## cubic PbHfO3 in Pm-3m
MS2 results
unit cell volume: 70.21 Å³
number of formula units Z: 1

## L21 Ni2TiIn
BEEF-vdW results
volume of the conventional unit cell: 233.1 Å³
number of formula units Z: 4
volume per atom: 14.57 Å³

## orthorhombic CrAsSiO in Pmma
PET-OMat-S (machine-learned potential) results
conventional cell volume: 124.0 Å³
number of atoms in the cell: 8

## tetragonal W4Cr5 in I4/mmm
DFT (PBEsol) results
unit cell volume: 240.1 Å³
number of atoms in the cell: 18

## orthorhombic TiTaSiGe in Pmn21
DFT (PBE) results
volume of the unit cell (Z = 2): 129.6 Å³
volume per atom: 16.20 Å³

## tetragonal Hf3ZrCN2 in I4mm
HSEsol results
volume of the unit cell (Z = 2): 187.6 Å³

## cubic RbSrLaWO6 in F-43m
DFT (PBEsol) results
cell volume (Z = 4): 625.5 Å³

## Lu2Si2O7 in Fd-3m
HSE06 hybrid DFT results
unit cell volume: 860.6 Å³
number of formula units Z: 8
volume per atom: 9.780 Å³

## NbMoN2 in R-3m
DFT (PBEsol) results
cell volume V (hexagonal axes): 122.3 Å³
number of formula units Z: 3
volume per atom: 10.19 Å³

## monoclinic AgBi2Cu3O7 in P2/m
r2SCAN meta-GGA results
unit cell volume (26 atoms): 341.9 Å³

## monoclinic NiRuAs6 in C2/m
r2SCAN meta-GGA results
conventional cell volume: 593.0 Å³
number of formula units Z: 4

## MnCoPt in Imm2
r2SCAN meta-GGA results
conventional cell volume (Z = 2): 82.14 Å³